First-principles data

r2SCAN gives Cu3NiTi2 in Fddd a volume-specific absorption cross-section σ_abs/V of a small sphere in H₂O (400–700 nm) of 13 μm²/μm³ and a volume-specific absorption cross-section σ_abs/V of a small sphere in H₂O (700–1350 nm) of 4.8 μm²/μm³.
r2SCAN gives Sc3GaAl2 in P4/mmm a volume-specific absorption cross-section σ_abs/V of a small sphere in H₂O (400–700 nm) of 13 μm²/μm³ and a volume-specific absorption cross-section σ_abs/V of a small sphere in H₂O (700–1350 nm) of 3.0 μm²/μm³.
r2SCAN gives PdRh2Zn9 in P4/mmm a volume-specific absorption cross-section σ_abs/V of a small sphere in H₂O (400–700 nm) of 27 μm²/μm³ and a volume-specific absorption cross-section σ_abs/V of a small sphere in H₂O (700–1350 nm) of 2.8 μm²/μm³.
r2SCAN gives B4Mo2Nb in Immm a volume-specific absorption cross-section σ_abs/V of a small sphere in H₂O (400–700 nm) of 17 μm²/μm³ and a volume-specific absorption cross-section σ_abs/V of a small sphere in H₂O (700–1350 nm) of 3.1 μm²/μm³.
r2SCAN gives Y2PS in R-3m a volume-specific absorption cross-section σ_abs/V of a small sphere in H₂O (400–700 nm) of 8.5 μm²/μm³ and a volume-specific absorption cross-section σ_abs/V of a small sphere in H₂O (700–1350 nm) of 33 μm²/μm³.
r2SCAN gives As2Au3Ca8 in Cmmm a volume-specific absorption cross-section σ_abs/V of a small sphere in H₂O (400–700 nm) of 22 μm²/μm³ and a volume-specific absorption cross-section σ_abs/V of a small sphere in H₂O (700–1350 nm) of 11 μm²/μm³.
r2SCAN predicts that As4HfMo in Cm has a volume-specific absorption cross-section σ_abs/V of a small sphere in H₂O (400–700 nm) of 7.7 μm²/μm³ and a volume-specific absorption cross-section σ_abs/V of a small sphere in H₂O (700–1350 nm) of 2.5 μm²/μm³.
r2SCAN predicts that Ca2IrSn8 in P4/mmm has a volume-specific absorption cross-section σ_abs/V of a small sphere in H₂O (400–700 nm) of 12 μm²/μm³ and a volume-specific absorption cross-section σ_abs/V of a small sphere in H₂O (700–1350 nm) of 2.7 μm²/μm³.
r2SCAN gives Ga3Pt5 in Cmmm a volume-specific absorption cross-section σ_abs/V of a small sphere in H₂O (400–700 nm) of 12 μm²/μm³ and a volume-specific absorption cross-section σ_abs/V of a small sphere in H₂O (700–1350 nm) of 5.2 μm²/μm³.
r2SCAN predicts that IrPd4Zn5 in P4/mmm has a volume-specific absorption cross-section σ_abs/V of a small sphere in H₂O (400–700 nm) of 23 μm²/μm³ and a volume-specific absorption cross-section σ_abs/V of a small sphere in H₂O (700–1350 nm) of 5.5 μm²/μm³.
r2SCAN gives AlAu4SrZn2 in R-3m a volume-specific absorption cross-section σ_abs/V of a small sphere in H₂O (400–700 nm) of 15 μm²/μm³ and a volume-specific absorption cross-section σ_abs/V of a small sphere in H₂O (700–1350 nm) of 2.9 μm²/μm³.
r2SCAN gives Heusler Cu2HfAl in Fm-3m a volume-specific absorption cross-section σ_abs/V of a small sphere in H₂O (400–700 nm) of 17 μm²/μm³ and a volume-specific absorption cross-section σ_abs/V of a small sphere in H₂O (700–1350 nm) of 7.4 μm²/μm³.
r²SCAN+rVV10 gives As2Hg in C2/m a volume-specific absorption cross-section σ_abs/V of a small sphere in H₂O (400–700 nm) of 7.0 μm²/μm³ and a volume-specific absorption cross-section σ_abs/V of a small sphere in H₂O (700–1350 nm) of 0.93 μm²/μm³.
r2SCAN predicts that Ca2Ga4Pt3Sn in P-4m2 has a volume-specific absorption cross-section σ_abs/V of a small sphere in H₂O (400–700 nm) of 23 μm²/μm³ and a volume-specific absorption cross-section σ_abs/V of a small sphere in H₂O (700–1350 nm) of 5.3 μm²/μm³.
r2SCAN predicts that Au2Ca2InPd5 in P4/mbm has a volume-specific absorption cross-section σ_abs/V of a small sphere in H₂O (400–700 nm) of 19 μm²/μm³ and a volume-specific absorption cross-section σ_abs/V of a small sphere in H₂O (700–1350 nm) of 7.0 μm²/μm³.
r2SCAN predicts that AlCuPtSc in F-43m has a volume-specific absorption cross-section σ_abs/V of a small sphere in H₂O (400–700 nm) of 24 μm²/μm³ and a volume-specific absorption cross-section σ_abs/V of a small sphere in H₂O (700–1350 nm) of 5.1 μm²/μm³.
r2SCAN gives Ti3Al5 in Pmmm a volume-specific absorption cross-section σ_abs/V of a small sphere in H₂O (400–700 nm) of 15 μm²/μm³ and a volume-specific absorption cross-section σ_abs/V of a small sphere in H₂O (700–1350 nm) of 5.1 μm²/μm³.
r2SCAN predicts that D023 Pd3Tl has a volume-specific absorption cross-section σ_abs/V of a small sphere in H₂O (400–700 nm) of 19 μm²/μm³ and a volume-specific absorption cross-section σ_abs/V of a small sphere in H₂O (700–1350 nm) of 3.2 μm²/μm³.
r2SCAN predicts that O6PtSr2Zn in R-3 has a volume-specific absorption cross-section σ_abs/V of a small sphere in H₂O (400–700 nm) of 8.0 μm²/μm³ and a volume-specific absorption cross-section σ_abs/V of a small sphere in H₂O (700–1350 nm) of 12 μm²/μm³.
r2SCAN predicts that Pt2Au3 in R-3m has a volume-specific absorption cross-section σ_abs/V of a small sphere in H₂O (400–700 nm) of 19 μm²/μm³ and a volume-specific absorption cross-section σ_abs/V of a small sphere in H₂O (700–1350 nm) of 3.1 μm²/μm³.
r2SCAN predicts that V2WCr in Fm-3m has a volume-specific absorption cross-section σ_abs/V of a small sphere in H₂O (400–700 nm) of 9.3 μm²/μm³ and a volume-specific absorption cross-section σ_abs/V of a small sphere in H₂O (700–1350 nm) of 3.9 μm²/μm³.
r2SCAN gives PdAu6Zn2 in C2/m a volume-specific absorption cross-section σ_abs/V of a small sphere in H₂O (400–700 nm) of 23 μm²/μm³ and a volume-specific absorption cross-section σ_abs/V of a small sphere in H₂O (700–1350 nm) of 3.1 μm²/μm³.
r2SCAN predicts that ordered RhGe0.25Si0.75 in Pm has a volume-specific absorption cross-section σ_abs/V of a small sphere in H₂O (400–700 nm) of 7.9 μm²/μm³ and a volume-specific absorption cross-section σ_abs/V of a small sphere in H₂O (700–1350 nm) of 4.4 μm²/μm³.
r2SCAN predicts that Al3Ge2Mg3Rh in P-62m has a volume-specific absorption cross-section σ_abs/V of a small sphere in H₂O (400–700 nm) of 12 μm²/μm³ and a volume-specific absorption cross-section σ_abs/V of a small sphere in H₂O (700–1350 nm) of 6.5 μm²/μm³.